Simulation summary

* Cd4ZnSe5 (R3m): r2SCAN+SOC (remark: The undoped crystal's own electrons and holes change the coefficient by 10 μV/K or more up to 10¹⁸ per cm³ at 900 K, and the second set's often at heavier doping and lower temperature too. Those values hang on the gap, and on giving electrons and holes the same relaxation time. r2SCAN usually makes a gap too narrow. HSE06 gives these bands a gap of 1.45 eV) intrinsic Saa(600 K) -618 uV/K, intrinsic Saa(900 K) -422 uV/K, undoped c-axis Seebeck coefficient at 600 K -801 uV/K, undoped c-axis Seebeck coefficient at 900 K -536 uV/K
* ZrNi9In2 (R-3m): r2SCAN density of electronic states at εF 0.81 per eV per atom
* Li₂AgSbS₄ (I4̄2m, tetragonal): PBEsol Voigt–Reuss–Hill shear modulus 13.07 GPa, VRH Young's modulus 35.23 GPa, elastic stiffness c11 53.54 GPa, elastic stiffness c12 39.66 GPa, elastic stiffness c13 31.79 GPa
* ordered LiGaSe₁.₇₅Te₀.₂₅ (P3m1, trigonal): r2SCAN+D3(BJ) V/N 22.1 Å^3/atom
* CdGeAsP (I212121): r2SCAN largest longitudinal piezoelectric stress constant 0.03 C m⁻², maximum d33 over all directions 0.3 pC/N, largest shear component of the piezoelectric strain tensor 2.5 pC/N, hydrostatic d coefficient magnitude 0.0 pC/N, longitudinal g_max 2.0 mV m/N, maximum piezoelectric coupling k² for the thickness mode 0.0 %
* YIrP (P2₁3, cubic): r2SCAN optical dielectric constant (real part, 633 nm) 9.6, imaginary part of the relative permittivity at 633 nm 21
* tin(II) oxide carbodiimide (Pccn, orthorhombic), antisite Sn on the N sublattice (SnN), assuming phase equilibrium with the bulk decomposition products: r2SCAN with HSE06 band edges E_f(q = +3, EF = E_VBM) 1.52 eV, E_f(q = +2, EF = E_VBM) 2.33 eV, E_f(q = +1, EF = E_VBM) 2.69 eV, E_f(q = 0, EF = E_VBM) 3.79 eV, E_f(q = -1, EF = E_VBM) 4.89 eV
* SrCu₂O₂ (I4₁/amd, tetragonal), La substitutional on Sr (LaSr): r2SCAN with HSE06 band edges (+1/-1) CTL above the VBM 3.04 eV, (+1/-1) CTL below the CBM 0.15 eV